Within r²SCAN shifted to the HSE06 gap, PuO2Cl2 [Pnma] is found to have a long-wavelength refractive index of 2.05, an electronic dielectric constant of 4.21, an index of refraction at 589 nm of 2.27, a long-wavelength birefringence of 0.188, a birefringence at 589 nm of 0.425 and a photon energy at which the direct absorption coefficient reaches 1 μm⁻¹ of 2.48 eV. KLa2TaO6 [C2/m, #12] was studied in r²SCAN shifted to the HSE06 gap, where its long-wavelength refractive index equals 1.93, its electronic dielectric constant equals 3.71, its index of refraction at 589 nm equals 1.96, its long-wavelength birefringence equals 0.018, its birefringence at 589 nm equals 0.019 and its νd equals 42. CaLaAgSe3 [P21/m] was studied in r²SCAN+rVV10 shifted to the HSE06 gap, where its long-wavelength refractive index equals 2.59, its electronic dielectric constant equals 6.68, its index of refraction at 589 nm equals 2.86, its long-wavelength birefringence equals 0.035, its birefringence at 589 nm equals 0.059 and its photon energy at which the direct absorption coefficient reaches 1 μm⁻¹ equals 2.35 eV. Within r²SCAN+U shifted to the HSE06 gap, Mn3OF5 [P1, #1] is found to have a long-wavelength refractive index of 1.89, an electronic dielectric constant of 3.56, an index of refraction at 589 nm of 2.28, a long-wavelength birefringence of 0.260, a birefringence at 589 nm of 1.210 and a photon energy at which the direct absorption coefficient reaches 1 μm⁻¹ of 1.77 eV. Within r²SCAN+rVV10 shifted to the HSE06 gap, FrScPo2 [P63/mmc, #194] is found to have a long-wavelength refractive index of 2.91, an electronic dielectric constant of 8.46, an index of refraction at 589 nm of 3.55, a long-wavelength birefringence of 0.181, a birefringence at 589 nm of 0.343 and a photon energy at which the direct absorption coefficient reaches 1 μm⁻¹ of 1.74 eV. BaCe2CoN4 [Cmcm, #63] was studied in r²SCAN shifted to the HSE06 gap, where its long-wavelength refractive index equals 3.16, its electronic dielectric constant equals 9.97, its index of refraction at 589 nm equals 3.83, its long-wavelength birefringence equals 0.255, its birefringence at 589 nm equals 0.746 and its photon energy at which the direct absorption coefficient reaches 1 μm⁻¹ equals 1.52 eV. Within r²SCAN shifted to the HSE06 gap + spin-orbit coupling, Rb6CaI8 [R-3, #148] is found to have a long-wavelength refractive index of 1.77, an electronic dielectric constant of 3.12, an index of refraction at 589 nm of 1.81, a long-wavelength birefringence of 0.004, a birefringence at 589 nm of 0.005 and a νd of 25. CaPt(PO4)2 [P-3, #147] was studied in r²SCAN shifted to the HSE06 gap, where its long-wavelength refractive index equals 1.94, its electronic dielectric constant equals 3.76, its index of refraction at 589 nm equals 1.99, its long-wavelength birefringence equals 0.089, its birefringence at 589 nm equals 0.099 and its νd equals 25. Within r²SCAN shifted to the HSE06 gap, cesium molybdenyl iodate [Pna21, #33] is found to have a long-wavelength refractive index of 2.02, an electronic dielectric constant of 4.06, an index of refraction at 589 nm of 2.08, a long-wavelength birefringence of 0.078, a birefringence at 589 nm of 0.087 and a νd of 21. BaAg2SiSe3S [P1, #1] was studied in r²SCAN+rVV10 shifted to the HSE06 gap, where its long-wavelength refractive index equals 2.52, its electronic dielectric constant equals 6.33, its index of refraction at 589 nm equals 2.70, its long-wavelength birefringence equals 0.155, its birefringence at 589 nm equals 0.205 and its photon energy at which the direct absorption coefficient reaches 1 μm⁻¹ equals 2.73 eV. Within r²SCAN+rVV10 shifted to the HSE06 gap, LiAlTe2 [I-42d] is found to have a long-wavelength refractive index of 2.40, an electronic dielectric constant of 5.76, an index of refraction at 589 nm of 2.56, a long-wavelength birefringence of 0.012, a birefringence at 589 nm of 0.025 and a νd of 12. Li2Fe(PO4)2 [P-1] was studied in r²SCAN+U shifted to the HSE06 gap, where its long-wavelength refractive index equals 1.91, its electronic dielectric constant equals 3.65, its index of refraction at 589 nm equals 2.21, its long-wavelength birefringence equals 0.536, its birefringence at 589 nm equals 1.137 and its photon energy at which the direct absorption coefficient reaches 1 μm⁻¹ equals 2.52 eV. Within r²SCAN+rVV10 shifted to the HSE06 gap, InSnS2Br [P21/m, #11] is found to have a long-wavelength refractive index of 2.52, an electronic dielectric constant of 6.33, an index of refraction at 589 nm of 2.73, a long-wavelength birefringence of 0.217, a birefringence at 589 nm of 0.273 and a photon energy at which the direct absorption coefficient reaches 1 μm⁻¹ of 2.65 eV. C15H10N2S [P-1] was studied in r²SCAN+rVV10 shifted to the HSE06 gap, where its long-wavelength refractive index equals 1.94, its electronic dielectric constant equals 3.75, its index of refraction at 589 nm equals 2.04, its long-wavelength birefringence equals 0.573, its birefringence at 589 nm equals 0.719 and its νd equals 11. Within r²SCAN+rVV10 shifted to the HSE06 gap, SrMgTe2 [R-3m, #166] is found to have a long-wavelength refractive index of 2.57, an electronic dielectric constant of 6.60, an index of refraction at 589 nm of 2.79, a long-wavelength birefringence of 0.025, a birefringence at 589 nm of 0.044 and a photon energy at which the direct absorption coefficient reaches 1 μm⁻¹ of 3.04 eV. Within r²SCAN shifted to the HSE06 gap, AgCdO2 [C2/m, #12] is found to have a long-wavelength refractive index of 4.06, an electronic dielectric constant of 16.5, a long-wavelength birefringence of 2.501, a birefringence at 589 nm of 1.867 and a photon energy at which the direct absorption coefficient reaches 1 μm⁻¹ of 0.96 eV.